DFT results

- Pb6B10O21 (P-1, No. 2), substitutional beryllium on the boron site, 2i site, fractional coordinates 0.44, 0.57, 0.8, growth regime where this defect forms most readily: r²SCAN with HSE06 band edges (remark: further charges may be stable) formation energy with Fermi level at valence band top (charge +1) 2.06 eV, formation energy with Fermi level at valence band top (charge 0) 1.28 eV, formation energy with Fermi level at valence band top (charge -1) 2.22 eV
- Sc4YSe6 (Cmcm, No. 63): r2SCAN meta-GGA electrons per atom (filled shells, Y 4d) 1.8, electrons per atom (filled shells, Sc 3d) 1.9, band centre from the Fermi level (filled shells, Sc 3d) -3.41 eV, electrons per atom (filled shells, Se 4p) 4.7, band centre from the Fermi level (filled shells, Se 4p) -4.61 eV
- Ir2SrO5 (Pbcm, No. 57): r²SCAN+rVV10 (remark: the magnetic order is undecided) net moment 0.15 μB per atom
- SmKSe2 (R-3m, No. 166), T = 300 K: r²SCAN+rVV10 lattice thermal conductivity within one 100 nm grain (a) 4.0 W/(m K), lattice thermal conductivity within one 100 nm grain (b) 4.0 W/(m K), lattice thermal conductivity within one 100 nm grain (c) 1.6 W/(m K)
- AuCd-type PtMo: r2SCAN meta-GGA highest phonon frequency 251 cm-1, mean phonon frequency 164 cm-1, Debye temperature of the mean phonon frequency 314 K, widest phonon gap 0 cm-1, zero point energy 30.5 meV/atom, isochoric specific heat at 298 K 0.162 J/(g K)
- TcWCu2O6 (R-3, No. 148): r²SCAN+U net moment 0.00 μB per atom
- La8AsTe4S3 (R-3m, No. 166): r²SCAN+rVV10 absorption of a small sphere in water (400 to 700 nm) 16 μm²/μm³, absorption of a small sphere in water (700 to 1350 nm) 19 μm²/μm³
- CsCl-type ErMg(111)/TiO2(101) (P42/mnm) interface, lattice match 2: r²SCAN+rVV10 with HSE06 band edges (remark: this method failed a lab check: a barrier's change between two metals on one substrate; 4f levels left out) electron barrier 0.433 eV, hole barrier 2.94 eV
- Ru3Mg2La5 (I213, No. 199): r2SCAN meta-GGA Poisson ratio 0.39, density 6.81 g/cm³, hydrostatic bulk modulus 55.9 GPa, longitudinal sound speed 3.27 km/s
- SnGaRu2Sc4 (R-3m, No. 166): r2SCAN meta-GGA absorption of a small sphere in water (400 to 700 nm) 13 μm²/μm³, absorption of a small sphere in water (700 to 1350 nm) 7.4 μm²/μm³
- baddeleyite-type NbON, substitutional carbon on the nitrogen site: r²SCAN with HSE06 band edges (remark: further charges may be stable) emission width at 300 K (electron capture at charge 0) 0.40 eV
- Ga5Rh4Ru (P4/mmm, No. 123): LDA (VWN) density of states within about 0.2 eV of the Fermi level 0.267 states/eV per atom
- AlFe6Si (Cmmm, No. 65): r2SCAN meta-GGA net moment 1.82 μB per atom [experimental value: Fe3Al0.5Si0.5 (alloy, Fm-3m): saturation moment per atom = 1.18 μB (spontaneous magnetisation at 300 K, vibrating sample magnetometer)]
- SnPt6Pd (P4/mmm, No. 123): r2SCAN meta-GGA reflectance (450 nm) 59 %, reflectance (550 nm) 63 %, reflectance (633 nm) 64 %, reflectance (650 nm) 64 %
- In5AgSe4S4 (P-42m, No. 111): HSE06+SOC undoped Seebeck coefficient (a, 900 K) -339 μV/K, undoped Seebeck coefficient (c, 900 K) -696 μV/K
- TcSbO2F8 (P21/c, No. 14): r²SCAN+rVV10 shifted to the HSE06 gap refractive index at long wavelengths 1.69, electronic permittivity 2.86, refractive index at 589 nm 1.73, birefringence at long wavelengths 0.119, birefringence at 589 nm 0.135, Abbe number 28
- SrTh2H6 (P-3m1): r2SCAN meta-GGA net moment 0.00 μB per atom
- Al11Zr4Ge (Pmmm, No. 47): r2SCAN meta-GGA permittivity at 633 nm (ε1) 7.3, permittivity at 633 nm (ε2) 32
- SnTe (Pnma, No. 62): r²SCAN+rVV10 longest distance from Te to its first shell of neighbours 2.989 Å
- NbP2S8 (P-4n2, No. 118): r2SCAN meta-GGA largest longitudinal e 0.02 C/m², largest longitudinal d 1.1 pC/N, largest shear d 2.5 pC/N, size of hydrostatic d 0.0 pC/N, largest longitudinal g 20.2 mV m/N, largest thickness coupling k2 0.1 %
- WO5P (C2/c, No. 15): HSE06 hybrid DFT calculated band gap 0.98 eV
- InMgSc (P63/mmc, No. 194): r2SCAN meta-GGA width of hyperbolic range 0.00 eV, mean interband ε2 from 800 to 2500 nm 32
- chalcopyrite ZnSiAs2, n-type carriers: HSE06+SOC Seebeck coefficient at 600 K (doping 1e+18 per cm³) -586 μV/K, Seebeck coefficient at 600 K (doping 1e+19 per cm³) -390 μV/K, Seebeck coefficient at 600 K (doping 1e+20 per cm³) -207 μV/K, Seebeck coefficient at 600 K (doping 1e+21 per cm³) -89 μV/K
- CaYGa2 (P4/mmm): r2SCAN meta-GGA colour CIELAB (L*) 83, colour CIELAB (a*) -1, colour CIELAB (b*) -4, colour CIELAB (C*) 4